First-principles data

At the DFT (LDA) level, rock-salt YP [Fm-3m] shows a volume of the unit cell of 171.5 Å³ and a number of formula units Z of 4.
According to vdW-DF, monoclinic Sc3Pt4Zn2 [No. 12] has a volume of the unit cell (Z = 2) of 325.0 Å³.
At the DFT (r2SCAN) level, orthorhombic In2HfO5 [No. 63] shows a volume of the unit cell of 457.0 Å³ and a number of formula units Z of 4.
At the DFT-PBE level, tetragonal TiNiSi2 [No. 123] shows a volume of the unit cell of 51.43 Å³ and a number of atoms in the cell of 4.
According to WC, rhombohedral Ga4AlPSb4 [No. 160] has a volume of the unit cell (hexagonal axes) of 822.0 Å³, a number of formula units Z of 3 and a volume per atom of 27.40 Å³.
At the DFT (r2SCAN) level, trigonal Ag2MnTi2S6 [No. 162] shows a volume of the unit cell of 210.3 Å³ and a number of formula units Z of 1.
According to DFT-PBEsol, cubic Li2BeSn [No. 216] has a volume of the unit cell (16 atoms) of 233.9 Å³ and a volume per atom of 14.62 Å³.
At the DFT (r2SCAN) level, NbV2Mo [C2] shows a volume of the unit cell (Z = 2) of 120.2 Å³.
At the DFT (r2SCAN) level, HfO2 [Pbca] shows a volume of the unit cell (24 atoms) of 313.2 Å³.
At the DFT (r2SCAN) level, rhombohedral Li3In2Se4F [No. 166] shows a volume of the unit cell (hexagonal axes) of 650.7 Å³, a number of formula units Z of 3 and a volume per atom of 21.69 Å³.
According to DFT-PBEsol, tetragonal MoRu2Ag [No. 123] has a volume of the unit cell of 58.99 Å³ and a number of formula units Z of 1.
According to PET-OMat-S (machine-learned potential), monoclinic CoPd4Pt4 [No. 8] has a volume of the unit cell of 270.3 Å³ and a number of atoms in the cell of 18.
At the PET-MAD-S 1.6 (machine-learned potential) level, rhombohedral GaAlN2 [No. 160] shows a volume of the unit cell (hexagonal axes) of 130.9 Å³, a number of formula units Z of 3 and a volume per atom of 10.91 Å³.
According to r2SCAN+rVV10, orthorhombic V5Mo [No. 65] has a volume of the unit cell (Z = 2) of 162.3 Å³ and a volume per atom of 13.53 Å³.
According to DFT (r2SCAN), trigonal La2Ir [No. 164] has a volume of the unit cell (Z = 1) of 106.8 Å³.
At the DFT-PBEsol level, fcc elemental iron [No. 225] (remark: not the ground state; doubtful) shows a volume of the unit cell of 39.56 Å³, a number of atoms in the cell of 4 and a volume per atom of 9.890 Å³.
At the r2SCAN+rVV10 level, PbI2 [Pnma] shows a volume of the unit cell (12 atoms) of 458.6 Å³.
At the DFT-PBEsol level, tetragonal Li6OsN4 [No. 137] shows a volume of the unit cell of 211.4 Å³, a number of formula units Z of 2 and a volume per atom of 9.610 Å³.
According to SevenNet-l3i5 (machine-learned potential), Al4NP2As [Pmm2] has a volume of the unit cell of 144.1 Å³, a number of atoms in the cell of 8 and a volume per atom of 18.01 Å³.
At the DFT (r2SCAN) level, trigonal RbCdSbCl6 [No. 149] shows a volume of the unit cell (Z = 1) of 295.6 Å³.
At the r2SCAN+rVV10 level, cubic sodium tetrachlorozincate (Na2ZnCl4) [No. 227] shows a volume of the unit cell (Z = 8) of 1279 Å³.
At the DFT (r2SCAN) level, orthorhombic AcIr2Ga4 [No. 62] shows a volume of the unit cell of 533.7 Å³ and a number of atoms in the cell of 28.
According to r2SCAN+rVV10, InSbSi2Se6 [P-31c] has a volume of the unit cell of 513.8 Å³ and a number of atoms in the cell of 20.
According to r2SCAN+rVV10, orthorhombic Mn2GeTe3 [No. 31] has a volume of the unit cell (Z = 2) of 345.1 Å³.